First-principles data

Crystal, Functional, Remark, ΔV/V on formation from the elements [%], ΔHf [eV/atom], E_hull (compound itself excluded from the hull) [eV/atom]
NiZn with 5 of 10 Zn atoms replaced by Pb, r2SCAN, it fails the test of stability, -4.85, 0.0675, 0.1943